Simulation summary

crystal; symmetry; theory; result
A15 Mo3Al; Pm-3n; DFT-r2SCAN; "unit cell volume 121.0 Å³; number of atoms in the cell 8"
PtSTe; F4̄3m; TM; "unit cell volume 1170 Å³; number of formula units Z 16"
HfZrAl; P6₃/mmc; r2SCAN+rVV10; "unit cell volume 119.9 Å³; number of formula units Z 2"
Cu2CdSnTe3Se; Cm; r2SCAN+rVV10; unit cell volume (16 atoms) 452.3 Å³
HfTaV₂Ge₂; P4mm; LAK; unit cell volume (6 atoms) 97.64 Å³
Ba₃Mn₄Ni₂P₆; I4/mmm; DFT-r2SCAN; "unit cell volume 609.0 Å³; number of formula units Z 2; volume per atom 20.30 Å³"
Ba₂OsMoO₆; Fm3̄m; r2SCAN+U; unit cell volume (40 atoms) 538.4 Å³
cubic perovskite CsSrF₃; -; DFT-PBE; "unit cell volume 113.4 Å³; number of atoms in the cell 5"